| crystal | space group | system | functional | computed smallest direct gap [eV] |
|---|---|---|---|---|
| RbBeCl3 | No. 36 | +2.4% uniaxial strain along [001], other dimensions held | DFT-LDA | 4.847 |